Simulation summary

| crystal | symmetry | case | theory | remark | result | measured |
|---|---|---|---|---|---|---|
| Ca₃Ga₃Ge₂Ru | P-62m, No. 189 | - | r²SCAN | - | permittivity at 633 nm (ε1) 7.3; permittivity at 633 nm (ε2) 18 | - |
| C14H17NO3 | Cc | - | r2SCAN+rVV10 | - | electrons per atom (filled shells, C 2p) 2.8; band centre from the valence band top (filled shells, C 2p) -5.17 eV; electrons per atom (filled shells, H 1s) 0.7; band centre from the valence band top (filled shells, H 1s) -5.78 eV; electrons per atom (filled shells, O 2p) 4.7; band centre from the valence band top (filled shells, O 2p) -3.97 eV | - |
| AgCaGa₂Pt | P4/nmm, No. 129 | - | r²SCAN | - | mean Bader basin volume (Ca) 14.2 Å³; mean Bader basin volume (Pt) 27.7 Å³; mean Bader basin volume (Ag) 22.6 Å³; mean Bader basin volume (Ga) 16.8 Å³ | - |
| GaPtTa | F-43m, No. 216 | p-type conduction | r2SCAN + spin-orbit coupling | The undoped crystal's own electrons and holes change the coefficient by 10 μV/K or more up to 10¹⁸ per cm³ at 900 K, and the second set's often at heavier doping and lower temperature too. Those values hang on the gap, and on giving electrons and holes the same relaxation time. HSE06 gives these bands a gap of 1.49 eV | highest power factor over relaxation time (with a coefficient of at least 100 microvolt per K, 300 K) 20 ×10¹⁰ W/(m K² s) | - |
| As₂BaLa₂O₅Ru₂Sc₂ | I4/mmm, No. 139 | - | r²SCAN | - | formation energy -2.7 eV/atom | - |
| AlSe | C2/m, No. 12 | - | r2SCAN+rVV10 shifted to the HSE06 gap | - | calculated onset above band gap 0.43 eV; onset of direct absorption at 10 per μm 3.19 eV; direct absorption at 589 nm 0.00 per μm; efficiency of an ideal solar cell 0.5 μm thick by direct absorption 8.1 % | - |
| ordered In₀.₅Ga₀.₅Se₀.₅S₀.₅ | R3m, No. 160 | - | HSE | - | calculated least direct gap 1.69 eV | - |
| AsHfNi₂ | P6₃/mmc, No. 194 | - | r²SCAN | - | wavelength (dip in reflectance) 460 nm; reflectance (dip in reflectance) 40 % | - |
| K2CdSnS4 | C2 | - | GGA-PBEsol | - | transverse speed of sound in a polycrystal 1.742 km/s; elastic Debye temperature 191.1 K | - |
| post-titanite CaGe₂O₅ | - | - | r²SCAN | - | bulk over shear modulus 1.81; longitudinal sound speed 7.56 km/s; transverse sound speed 4.26 km/s; mean sound speed 4.74 km/s; Debye temperature 638 K; minimum lattice thermal conductivity 1.8 W/(m K) | - |
| wurtzite CSi | - | - | r²SCAN | - | formation energy -0.3 eV/atom | CSi (phase not stated): formation enthalpy = -65.3 kJ/mol (298 K, marked uncertain) |
| AuCa₂Pd | Amm2, No. 38 | - | r²SCAN | - | electron-phonon coupling constant λ 0.153; electrons' mean free path at 300 K 21.41 nm | - |
| delafossite CuInO₂ | R-3m, No. 166 | Cu self-interstitial (Cuᵢ), under the most favorable growth conditions for the defect | r2SCAN with HSE06 band edges | - | formation energy with Fermi level in mid gap 1.51 eV | - |
| LaAcPd2P2 | P-3m1 | - | HSE | - | calculated band gap with spin-orbit coupling 0.00 eV | - |
| YIrPO | P4/nmm | - | r²SCAN | - | absorption of a small sphere in water (400 to 700 nm) 11 μm²/μm³; absorption of a small sphere in water (700 to 1350 nm) 8.4 μm²/μm³ | - |
| C₂SiZr | P3m1, No. 156 | - | WC | - | calculated smallest direct gap 0.812 eV | - |